First-principles data

Formula; Space group; Case; Theory; Share of the density of states projected onto magnetic ions at the poorer gap edge in dynamical mean-field theory (0 if there is no gap or a wide band sets it) [%]
Ti₄CrCuGe₅; I222, no. 23; -; PBEsol+DMFT at 600 K with a fixed double counting; 0.00
CrCo3P2; P21/m; double counting: fixed, bands: r2scan, kelvin: 600; r2SCAN+DMFT at 600 K with a fixed double counting; 0.00
Mo₃CrRh₁₁Pt; Amm2, no. 38; -; r2SCAN+DMFT at 600 K with a fixed double counting; 0.00
CoNbTe2; P21/c; double counting: fixed, kelvin: 600; PBEsol+DMFT at 600 K with a fixed double counting; 0.00
SrCaCu(PO₄)₂; Cm, no. 8; double counting: fixed, bands: pbesol, kelvin: 600; PBEsol+DMFT at 600 K with a fixed double counting; 33
Co3Ni6Pd2H5; P-3m1; double counting: fixed, bands: r2scan, kelvin: 600; r2SCAN+DMFT at 600 K with a fixed double counting; 0.00
Mg₂ZrCrC₂N₂; P6₃/mmc, no. 194; double counting: fixed, bands: pbesol, kelvin: 600; PBEsol+DMFT at 600 K with a fixed double counting; 0.00
Ti6Ni7Al16; Fm-3m; -; PBEsol+DMFT at 600 K with a fixed double counting; 0.00
NaTlMgTiNbTe₅; Pm, no. 6; double counting: fixed, bands: pbesol, kelvin: 600; PBEsol+DMFT at 600 K with a fixed double counting; 0.00
Ti₄Ni₂As₃; Amm2, no. 38; j: 0.0, double counting: fixed, bands: pbesol, kelvin: 600; PBEsol+DMFT at 600 K with J = 0 eV and a fixed double counting; 0.00
TiNbIr₂; I4/mmm, no. 139; double counting: fixed, bands: pbesol, kelvin: 600; PBEsol+DMFT at 600 K with a fixed double counting; 0.00
Fe3Ni; P4/mmm; -; PBEsol+DMFT at 600 K with a fixed double counting; 0.00